Simulation summary

formula; theory; ideal work of separation (W_sep) [J m-2]; shortest interatomic distance across the interface [angstrom]; ΔΦ (PdGa relative to TaN) [eV]
PdGa(100) [P2_13]/TaN(11-20) [P-6m2] junction; r2SCAN+rVV10; 3.09; 2.11; -0.14